Calculated properties

With r2SCAN, we obtain for berlinite (AlPO₄) in P3₁21 an energy of formation of -2.9 eV/atom. When it is measured, the formation enthalpy is -1692 kJ/mol (berlinite, 298 K). With r²SCAN+rVV10, we obtain for Rb₃Mg₂CdCl₉ in P-3m1 an energy of formation of -2.1 eV/atom. Calculations on RbCdIrBrCl5 in P1 with LAK (remark: doubtful: it includes the strain energy of another functional's geometry) yield an energy of formation of -1.3 eV/atom. Calculations on LaNiSn in Pnma with r2SCAN yield an energy of formation of -0.6 eV/atom.